formula & space group & system & theory & surface ionization potential (IP) [eV] \\
\hline
Fe3LaBa2O9 (10-11) & No. 164 & outermost layer a half-occupied layer of FeO2, subsurface Ba, from the bulk band edges & hybrid DFT (HSE06) & 5.2 \\
ZnBaF4 (1 1 0) & No. 36 & outermost layer F, subsurface Ba, from the bulk band edges & DFT (r2SCAN) & 6.4 \\